Simulation summary

Calculations on PrUO$_4$ in R-3m, no. 166 with r2SCAN+U yield a distance to the next valence band of its spin of 1.52 eV.